{"formula": "copper containing dissolved technetium", "xc": "r2SCAN", "d(SFE)/dc [mJ/m² per at.%]": 0.608, "SF energy of the undoped metal [mJ/m²]": 51.1, "solute relaxation volume [Å³]": 4.33}